* Na-Cd compound Na3Cd4 [Immm]: r2SCAN+rVV10 unit-cell volume 329.7 Å³, number of atoms in the cell 14